First-principles data

Task: estimate the r²SCAN result for the Y$_{2}$Hf$_{2}$N$_{3}$ (0001) surface in No. 166.
Answer: surface energy σ 1.60 J/m2

Task: estimate the MS-B86bl result for the (100) surface of TaW3Mo4 in Immm (7.9 Å film) (remark: doubtful: it includes the strain energy of another functional's geometry).
Answer: surface energy σ 3.77 J/m2

Q: What does r²SCAN give for the Cu$_{15}$V$_{9}$O$_{32}$ (111) surface in No. 12?
A: The surface energy σ is 0.65 J/m2.

Task: estimate the r2SCAN+rVV10 result for the (21-34) surface of Ba2SeS in R-3m (ending in Ba2SeS over Ba2SeS).
Answer: surface energy σ 0.66 J/m2

Task: estimate the r²SCAN result for the (10-17) surface of MgHfO3 in R-3.
Answer: surface energy σ 1.15 J/m2

Q: What does r2SCAN+D4 give for the (101) surface of Hg2GeTe4 in I-4 (remark: may be polar)?
A: The surface energy σ is 0.38 J/m2.

Q: What does r2SCAN+rVV10 give for the Hg$_{2}$SnS$_{2}$Br$_{2}$ (100) surface in No. 14 (outermost layer Br, subsurface SnS)?
A: The surface energy σ is 0.28 J/m2.

Task: estimate the optB88-vdW result for the HfZr$_{3}$Nb (010) surface in No. 2 (21.0 Å film) (remark: doubtful: it includes the strain energy of another functional's geometry).
Answer: surface energy σ 1.73 J/m2

Task: estimate the r²SCAN result for the melilite-type Dy$_{2}$Be$_{2}$GeO$_{7}$ (101) surface (outermost layer BeO (out of BeO$_{2}$), subsurface O (out of BeO$_{2}$) and DyO).
Answer: surface energy σ 1.81 J/m2

Q: What does r²SCAN give for the La$_{2}$BiSbO$_{4}$Se$_{2}$ (013) surface in No. 38?
A: The surface energy σ is 0.70 J/m2.

Q: What does r²SCAN give for the Ni$_{12}$Al$_{11}$Si (2-1-13) surface in No. 143 (no spin)?
A: The surface energy σ is 2.13 J/m2.

Q: What does r²SCAN give for the Tl$_{2}$ZnSiSe$_{4}$ (100) surface in No. 121?
A: The surface energy σ is 0.20 J/m2.

Task: estimate the HISS+SOC result for the Ir$_{2}$AuSi$_{2}$ (101) surface in No. 139 (6.9 Å film) (remark: doubtful: it includes the strain energy of another functional's geometry).
Answer: surface energy σ 2.25 J/m2

Q: What does r²SCAN give for the (115) surface of Ti10Ga3Sb3 in Fmm2?
A: The surface energy σ is 1.70 J/m2.

Task: estimate the GGA-PBEsol result for the (11-20) surface of RbHgTlCl6 in P312 (3.4 Å film).
Answer: surface energy σ 0.10 J/m2

Q: What does r²SCAN give for the LaCuSi (11-24) surface in No. 194?
A: The surface energy σ is 1.18 J/m2.